{"formula": "wurtzite-stannite CdCu2GeS4", "sg": "Pmn21", "xc": "AMSET without the carriers' screening of phonons (r²SCAN's bands fitted to HSE06's, with spin-orbit coupling)", "fraction of hole scattering due to polar phonons in the pure crystal at 600 K [%]": 95, "ratio of the maximum p-type power factor along the best axis to the worst-axis power factor at the same carrier concentration (AMSET, 600 K)": 1.8, "maximum p-type power factor along the best axis at 600 K from AMSET [μW/(cm K²)]": 17.8, "hole conductivity σp from AMSET (10¹⁹ holes/cm³, 600 K) [S/cm]": 15, "μh (p = 10¹⁹ cm⁻³, 600 K, AMSET) [cm2/V·s]": 9}
{"formula": "Cu2SiTe3", "sg": "Cc", "case": "temperature: 600, bands: hse06, carriers: holes, doping: 19", "xc": "AMSET without the carriers' screening of phonons (r²SCAN's bands fitted to HSE06's, with spin-orbit coupling)", "fraction of hole scattering due to polar phonons in the pure crystal at 600 K [%]": 79, "polar optical phonon scattering rate of holes in the pure crystal at 600 K [per ps]": 12.6, "hole conductivity σp from AMSET (10¹⁹ holes/cm³, 600 K) [S/cm]": 259, "AMSET thermopower at 600 K for 10¹⁹ cm⁻³ hole doping [μV K⁻¹]": 304}